Calculations on CdF6MgMn [P-31c] with hybrid DFT (HSE06) yield a size of the largest magnetic moment inside any manganese atomic sphere of 4.32 μB. With hybrid DFT (HSE06), we obtain for TlNiCrCl6 [P312] a size of the largest magnetic moment inside any chromium atomic sphere of 2.77 μB and a size of the largest magnetic moment inside any nickel atomic sphere of 1.68 μB. Calculations on AlCrF5 [Immm] with hybrid DFT (HSE06) yield a size of the largest magnetic moment inside any chromium atomic sphere of 3.13 μB. With hybrid DFT (HSE06), we obtain for FeMoO4 [C2] a size of the largest magnetic moment inside any iron atomic sphere of 3.42 μB. With hybrid DFT (HSE06), we obtain for AgC2O6Pd [P-1] a size of the largest magnetic moment inside any palladium atomic sphere of 0.61 μB. Calculations on Hf4NiS8 [C2/m] with hybrid DFT (HSE06) yield a size of the largest magnetic moment inside any nickel atomic sphere of 0.96 μB. With hybrid DFT (HSE06), we obtain for BaCdCu2F8 [I422] a size of the largest magnetic moment inside any copper atomic sphere of 0.81 μB. With hybrid DFT (HSE06), we obtain for C12H13CuN3O6 [P-1] a size of the largest magnetic moment inside any copper atomic sphere of 0.74 μB.